DFT results

Task: estimate the r2SCAN with HSE06 band edges result for interstitial S in Er2HfS5 (Pnma) (remark: further charges may be stable; 4f levels left out).
Answer: charge-state transition level (0/2+) referenced to the VBM 0.57 eV, charge-state transition level (0/2+) under the CBM 1.50 eV, charge-state transition level (2-/0) referenced to the VBM 1.93 eV and charge-state transition level (2-/0) under the CBM 0.15 eV

Task: estimate the r2SCAN+rVV10 with HSE06 band edges result for a vacancy on the mercury sublattice in ordered Mg0.25Hg0.25Zn0.5Se (I-42m) (remark: further charges may be stable).
Answer: charge-state transition level (2-/1-) referenced to the VBM 1.04 eV and charge-state transition level (2-/1-) under the CBM 0.94 eV

Q: What does r²SCAN give for carbon substituting for oxygen complexed with zirconium substituting for hafnium in monoclinic hafnium oxide (P21/c)?
A: The charge-state transition level (3+/4+) referenced to the VBM is 1.73 eV, the charge-state transition level (1+/3+) referenced to the VBM is 2.02 eV and the charge-state transition level (2-/1+) referenced to the VBM is 2.19 eV.

Task: estimate the HSE result for nitrogen substituting for oxygen in CsTaB2O6 (Pmn21) (at (0, 0.48, 0.74), Wyckoff 2a).
Answer: charge-state transition level (0/1+) referenced to the VBM 0.80 eV, charge-state transition level (0/1+) under the CBM 4.14 eV, charge-state transition level (1-/0) referenced to the VBM 2.42 eV and charge-state transition level (1-/0) under the CBM 2.52 eV

Q: What does r2SCAN with HSE06 band edges give for chromium substituting for titanium in CaTiTeO6 (P312)?
A: The charge-state transition level (1+/2+) referenced to the VBM is 0.69 eV, the charge-state transition level (1+/2+) under the CBM is 3.60 eV, the charge-state transition level (0/1+) referenced to the VBM is 1.55 eV, the charge-state transition level (0/1+) under the CBM is 2.74 eV, the charge-state transition level (1-/0) referenced to the VBM is 2.73 eV and the charge-state transition level (1-/0) under the CBM is 1.57 eV.

Q: What does r2SCAN with HSE06 band edges give for interstitial Sc in cubic Sc2O3 (Ia-3)?
A: The charge-state transition level (2+/3+) referenced to the VBM is 3.80 eV, the charge-state transition level (2+/3+) under the CBM is 1.90 eV, the charge-state transition level (1+/2+) referenced to the VBM is 4.61 eV, the charge-state transition level (1+/2+) under the CBM is 1.08 eV, the charge-state transition level (0/1+) referenced to the VBM is 4.90 eV and the charge-state transition level (0/1+) under the CBM is 0.79 eV.

Task: estimate the DD-RSH-CAM result for hydrogen in an interstitial position in yttrium molybdate (Pba2).
Answer: charge-state transition level (0/1+) referenced to the VBM 5.08 eV, charge-state transition level (0/1+) under the CBM 1.94 eV, charge-state transition level (1-/0) referenced to the VBM 6.62 eV and charge-state transition level (1-/0) under the CBM 0.40 eV

Q: What does HSE give for copper on the aluminum site in Cu2AlBSe4 (I-4)?
A: The charge-state transition level (1-/0) referenced to the VBM is 0.45 eV, the charge-state transition level (1-/0) under the CBM is 2.19 eV, the charge-state transition level (2-/1-) referenced to the VBM is 1.19 eV and the charge-state transition level (2-/1-) under the CBM is 1.45 eV.

Q: What does DD-RSH-CAM give for a vacancy on the nitrogen sublattice in Ca4GeN4 (P21/c) (crystallographic site 4e, x/a = 0.09, y/b = 0.75, z/c = 0.51) (remark: further charges may be stable)?
A: The charge-state transition level (2+/3+) referenced to the VBM is 0.86 eV, the charge-state transition level (2+/3+) under the CBM is 2.04 eV, the charge-state transition level (1+/2+) referenced to the VBM is 1.24 eV, the charge-state transition level (1+/2+) under the CBM is 1.66 eV, the charge-state transition level (0/1+) referenced to the VBM is 2.88 eV and the charge-state transition level (0/1+) under the CBM is 0.02 eV.

Q: What does HSE give for fluorine substituting for oxygen in thenardite-type silver sulfate?
A: The charge-state transition level (1-/1+) referenced to the VBM is 2.01 eV and the charge-state transition level (1-/1+) under the CBM is 1.00 eV.

Task: estimate the HSE result for hydrogen in an interstitial position in ordered ZnTe0.5Se0.5 (I-42d).
Answer: charge-state transition level (1-/1+) referenced to the VBM 1.28 eV and charge-state transition level (1-/1+) under the CBM 1.00 eV

Task: estimate the r2SCAN with HSE06 band edges result for Sn on Bi's site in Aurivillius-phase SrBi2Ta2O9 (Cmc21).
Answer: charge-state transition level (1-/1+) referenced to the VBM 2.42 eV and charge-state transition level (1-/1+) under the CBM 1.33 eV

Task: estimate the DD-RSH-CAM result for La on Zn's site in La2Zn2O5 (Pnma) (site 4c at 0.04 0.25 0.95).
Answer: charge-state transition level (0/1+) referenced to the VBM 4.00 eV, charge-state transition level (0/1+) under the CBM 0.72 eV, charge-state transition level (1-/0) referenced to the VBM 4.59 eV and charge-state transition level (1-/0) under the CBM 0.12 eV

Task: estimate the r2SCAN+rVV10 with HSE06 band edges result for oxygen substituting for arsenic in HgInAsSe (R3m).
Answer: charge-state transition level (0/1+) referenced to the VBM 0.20 eV and charge-state transition level (0/1+) under the CBM 0.00 eV

Q: What does HSE give for fluorine substituting for selenium in ordered CuIn0.5Al0.5Se2 (I-4) (remark: further charges may be stable)?
A: The charge-state transition level (1-/1+) referenced to the VBM is 1.03 eV and the charge-state transition level (1-/1+) under the CBM is 0.44 eV.

Task: estimate the r2SCAN with HSE06 band edges result for magnesium substituting for gallium in Ga4SnS7 (Pc) (at (0.5, 0.07, 0.0), Wyckoff 2a).
Answer: charge-state transition level (1-/0) referenced to the VBM 0.81 eV and charge-state transition level (1-/0) under the CBM 2.44 eV

Q: What does HSE give for barium on the magnesium site in cubic double perovskite barium magnesium tungstate?
A: The charge-state transition level (0/2+) referenced to the VBM is 1.29 eV and the charge-state transition level (0/2+) under the CBM is 3.03 eV.

Q: What does HSE give for nitrogen substituting for oxygen in thortveitite-type scandium disilicate (crystallographic site 4i, (x, y, z) = (0.39, 0, 0.72)) (remark: further charges may be stable)?
A: The charge-state transition level (1-/0) referenced to the VBM is 2.94 eV and the charge-state transition level (1-/0) under the CBM is 3.45 eV.

Task: estimate the HSE result for O vacancy in amorphous ZrSiO4 (mean over sites) (remark: this method failed its lab check; a learned potential made the glass; the carrier often lies away from the defect).
Answer: charge-state transition level (2-/0) referenced to the VBM 5.11 eV and charge-state transition level (2-/0) under the CBM 0.46 eV

Q: What does HSE give for F on O's site in KC3O4N3 (C2/m) (site 8j at 0.19 0.25 0.69)?
A: The charge-state transition level (0/1+) referenced to the VBM is 0.51 eV, the charge-state transition level (0/1+) under the CBM is 1.09 eV, the charge-state transition level (1-/0) referenced to the VBM is 1.48 eV and the charge-state transition level (1-/0) under the CBM is 0.12 eV.

Task: estimate the HSE result for hydrogen in an interstitial position in double perovskite barium indium tantalate (remark: further charges may be stable).
Answer: charge-state transition level (1-/1+) referenced to the VBM 4.13 eV and charge-state transition level (1-/1+) under the CBM 1.75 eV

Task: estimate the HSE result for selenium on the mercury site in ordered Hg0.25Cd0.75Se (Pmn21).
Answer: charge-state transition level (1+/2+) referenced to the VBM 0.14 eV, charge-state transition level (1+/2+) under the CBM 1.00 eV, charge-state transition level (0/1+) referenced to the VBM 0.32 eV and charge-state transition level (0/1+) under the CBM 0.82 eV

Task: estimate the PBE0 result for fluorine substituting for oxygen complexed with zirconium substituting for yttrium in cubic yttrium oxide (Ia-3).
Answer: charge-state transition level (1+/2+) referenced to the VBM 4.91 eV, charge-state transition level (0/1+) referenced to the VBM 5.11 eV, charge-state transition level (1-/0) referenced to the VBM 5.66 eV and charge-state transition level (2-/1-) referenced to the VBM 5.92 eV

Q: What does HSE give for fluorine in an interstitial position in IGZO (P2/m) (compositionally ordered alloy) (remark: F_i(+1) can rearrange into a lower defect; F_i can rearrange into a lower defect)?
A: The charge-state transition level (1+/2+) referenced to the VBM is 0.04 eV, the charge-state transition level (1+/2+) under the CBM is 2.95 eV, the charge-state transition level (0/1+) referenced to the VBM is 0.42 eV and the charge-state transition level (0/1+) under the CBM is 2.56 eV.